Calculated properties

r²SCAN+rVV10 predicts that Sn(IO3)4 (P-1) has a constant-volume heat capacity at 50 K of 80 J/(mol K), a constant-volume heat capacity at 100 K of 165 J/(mol K), a constant-volume heat capacity at 200 K of 269 J/(mol K), a constant-volume heat capacity at 298 K of 325 J/(mol K), a constant-volume heat capacity at 600 K of 391 J/(mol K) and a constant-volume heat capacity at 1000 K of 411 J/(mol K). r²SCAN+rVV10 predicts that Sn$_{3}$Bi$_{8}$ (P$\bar{1}$) has an E_above_hull of 95 meV/atom, a cohesive energy of the solid of 2.70 eV atom⁻¹, an electronic density of states at the Fermi level N(E$_{F}$) of 0.46 per eV per atom, an unenhanced Sommerfeld coefficient γ of 11.9 mJ/(mol K²), a ρ$_{calc}$ of 9.68 g/cm^3 and a formation energy E$_{f}$ calculated with spin–orbit coupling (SOC) of 0.096 eV atom⁻¹. PBEsol+DMFT predicts that CaRhGeN (P4/nmm) has a Sommerfeld coefficient of 1.524 mJ/(mol K²). PBEsol+DMFT gives Nb2WTiO8 (Cmmm) a Sommerfeld coefficient of 17.22 mJ/(mol K²).